Simulation summary

KCr(C2O4)2·2H2O (C2/m) by r2SCAN+U -> phonon contribution to the Helmholtz free energy (T = 50 K) 148 meV per atom, phonon contribution to the Helmholtz free energy (T = 100 K) 146 meV per atom, phonon contribution to the Helmholtz free energy (T = 200 K) 138 meV per atom, phonon contribution to the Helmholtz free energy (T = 298 K) 124 meV per atom, phonon contribution to the Helmholtz free energy (T = 600 K) 57 meV per atom, phonon contribution to the Helmholtz free energy (T = 1000 K) -77 meV per atom
GdMoO4Cl (C2/m) by r2SCAN meta-GGA -> phonon contribution to the Helmholtz free energy (T = 50 K) 60 meV per atom, phonon contribution to the Helmholtz free energy (T = 100 K) 57 meV per atom, phonon contribution to the Helmholtz free energy (T = 200 K) 43 meV per atom, phonon contribution to the Helmholtz free energy (T = 298 K) 21 meV per atom, phonon contribution to the Helmholtz free energy (T = 600 K) -85 meV per atom, phonon contribution to the Helmholtz free energy (T = 1000 K) -281 meV per atom